DFT results

crystal	symmetry	system	experimental value	theory	remark	result
Ni2AuGa	P4/mmm	+1.2% biaxial strain in the (001) plane	-	PET-OMat-S (machine-learned potential)	without LO-TO splitting	highest optical phonon frequency at Γ 226 cm⁻¹
Cu2HgGeTe2S2	Fmm2	-	-	HSE	-	high-frequency dielectric constant 10.1; refr. index 3.18; Δn 0.344; reflectance in the transparent region below the gap 0.271; high-frequency polarizability α∞ 34.7 Å³ per formula unit
cubic perovskite CsYbF3	Pm-3m	-	-	r²SCAN	-	ratio of absorption cross-section to particle volume for a small sphere suspended in water at wavelengths of 400 to 700 nm 9.3 μm²/μm³; ratio of absorption cross-section to particle volume for a small sphere suspended in water at wavelengths of 700 to 1350 nm 0.83 μm²/μm³
ZnCrO4	Cmcm	holes	-	HSE06+SOC	-	maximum power factor per unit relaxation time (PF/τ) for Seebeck magnitudes ≥ 100 μV/K at 300 K 4.9 ×10¹⁰ W/(m K² s)
Sr2PbS3	Immm	-	-	r2SCAN+SOC	-	hole-band spin splitting 0.00 meV; valence-band spin-splitting coefficient α 0.00 eV Å; energy separation of the spin-split conduction bands 0.00 meV; coefficient α of the linear-in-k spin splitting in the conduction band 0.00 eV Å
RbCu3S2	C2/m	-	-	r²SCAN	-	mh* along b 0.30 mₑ; hole mass 25° off [101] 5.5 mₑ; hole mass 6° off [10−1] 20 mₑ
V4GeC2	R-3m	-	-	r²SCAN	-	Bader volume averaged over V sites 10.1 Å^3; Bader volume averaged over Ge sites 18.4 Å^3; Bader volume averaged over C sites 10.6 Å^3
Sr2Pt2Al	Fdd2	-	-	r²SCAN	metallic, and in good metals electrons carry most of the heat	K/G 2.11; longitudinal wave velocity 3.69 km s⁻¹; transverse speed of sound 1.99 km s⁻¹; mean acoustic wave velocity 2.22 km s⁻¹; Debye temperature θD 229 K; minimal lattice thermal conductivity (k_min) 0.51 W m⁻¹ K⁻¹
Sc2RuSn	P4/mmm	-	-	r²SCAN	-	electric field gradient Vzz at Sc 0.64 ×10²¹ V/m²; EFG asymmetry (Sc) 0.00; absolute value of the nuclear quadrupole coupling constant of scandium 3.42 MHz; Sc NQR frequency ν_NQR (highest line) 0.733 MHz; electric field gradient Vzz at Ru 11.3 ×10²¹ V/m²; EFG asymmetry (Ru) 0.00
V2GaAl2	C2/c	-	-	r²SCAN	-	electric field gradient Vzz at V 3.31 ×10²¹ V/m²; EFG asymmetry (V) 0.87; absolute value of the nuclear quadrupole coupling constant of vanadium 4.17 MHz; V NQR frequency ν_NQR (highest line) 0.821 MHz; electric field gradient Vzz at Ga 9.64 ×10²¹ V/m²; EFG asymmetry (Ga) 0.31
MnFeMoSb2(PO4)6	R3	element: Mo	-	PBEsol+U+V	-	mean Hubbard parameter U from linear-response calculations 4.84 eV; mean linear-response V (metal–ligand) 1.28 eV; d character of the VBM (PBEsol+U+V) 53 %
Rb3La2BiSe6	C2/m	-	-	r2SCAN+rVV10	-	absolute value of the nuclear quadrupole coupling constant of bismuth 66.7 MHz; Bi NQR frequency ν_NQR (highest line) 11.1 MHz
Sc3UCo6Ge2	P3m1	+3% biaxial strain in the (0001) plane, other dimensions held	-	r²SCAN	-	density of states within about 0.4 eV of the Fermi energy 0.969 states/eV per atom; E_strained − E_unstrained 26.16 meV atom⁻¹; average in-plane stress (tensile positive) 9.177 GPa
film of Co(0001) on zircon-structured YVO4(100)	-	-	-	r2SCAN+rVV10	-	equilibrium interfacial distance d0 1.73 Å
interface between PtGa2 and diamond(001)	-	-	-	r²SCAN	-	specific interfacial energy 4.52 J m⁻²
CaPtAl	Pnma	(201) surface	-	r²SCAN	-	γ_surf 1.1 J m⁻²
PuBr3-type DyCl3(001) grown on marcasite-type OsSb2(010)	-	-	-	r2SCAN+rVV10	-	work of separation 0.48 J m⁻²; shortest nearest-neighbour distance across the interface 2.55 Å; dipole potential step across the interface 0.30 eV
WNbRuNi	P-1	-	-	r2SCAN+rVV10	-	calculated band gap 0.0 eV
K4Sr2SnP4	Cc	-	-	r2SCAN+rVV10	-	DOS-weighted average of E − E_VBM over occupied P 3p states -1.04 eV
ZrV4B2	Cmmm	-	-	r²SCAN	-	atomic volume 12 Å3/atom
Sc3CoSn	P63/mmc	-	-	r²SCAN	-	ΔHf -0.4 eV/atom
Ag2GaBO4	I-4	at 300 K	-	r²SCAN	-	lattice contribution to the thermal conductivity along a within one grain of size 100 nm 1.5 W m⁻¹ K⁻¹; lattice thermal conductivity along the b axis within a single 100 nm grain 1.5 W m⁻¹ K⁻¹; intragranular κ_lat along the c axis (grain size 100 nm) 1.0 W m⁻¹ K⁻¹
Zn3Se2S	Cc	Zn 2p3/2 core level	-	HSE	-	core-level binding energy referenced to the VBM 1018.14 eV
Cs3Ag3Bi2	Cmcm	-	-	r²SCAN	-	atomic volume 40 Å3/atom
2H-gallium monosulfide	-	-0.75% uniaxial strain along [0001]	unstrained GaS (P63/mmc): smallest direct gap 2.8 eV (298 K, approximate one-photon absorption edge)	r2SCAN+rVV10	-	calculated smallest direct gap 2.140 eV
TiCu2Zn	P4/mmm	-	-	r²SCAN	-	width of the hyperbolic region 0.00 eV; average interband ε₂ between 800 and 2500 nm 27
NaCd2InO4	I-42m	-	-	r2SCAN shifted to the HSE06 gap	-	calculated optical absorption onset relative to Eg 0.01 eV; absorption threshold for vertical transitions at α = 10 μm⁻¹ 2.53 eV; direct optical absorption coefficient α at λ = 589 nm 5.0 per μm; ideal solar cell efficiency for a 0.5 μm thick absorber with direct absorption only 22.7 %
Fe9Al2Ga	C2/c	-	-	GGA-PBEsol	-	atomic volume 11 Å3/atom
Fe3CoPd2	P2/m	-	-	GGA-PBEsol	-	mean interatomic distance between palladium and its 13 nearest neighbouring atoms 2.684 Å
Co6NiP4	P-6m2	-	-	r²SCAN	-	bulk modulus K 232 GPa
C18H16ClN2OP	P-1	-	-	r2SCAN+rVV10	-	electron DOS effective mass 12 mₑ; effective density of states for electrons at T = 300 K 1e+21 per cm³; energy of the next conduction band above the lowest one 0.00 eV; effective mass of holes 12 mₑ; valence band DOS mass 9.5 mₑ; valence band effective density of states Nv at 300 K 7.4e+20 per cm³
FeRuRhSi	F-43m	-	-	r2SCAN+SOC	-	iron orbital moment m_orb for S ∥ a 0.052 Bohr magnetons; ruthenium orbital moment m_orb for S ∥ a 0.006 Bohr magnetons; rhodium orbital moment m_orb for S ∥ a 0.022 Bohr magnetons